Calculated properties

[SevenNet-l3i5 (machine-learned potential)] IrNiCu2Ag3 (Cm): formation energy = 0.3 eV per atom
[r2SCAN+rVV10] In8AsP7 (F-43m, #216): formation energy = -0.4 eV per atom
[r2SCAN] La8Zn7C8Sb (Cm, #8): formation energy = -0.4 eV per atom
[r2SCAN] MgHfPdIn intermetallic (F-43m, #216): formation energy = -0.4 eV per atom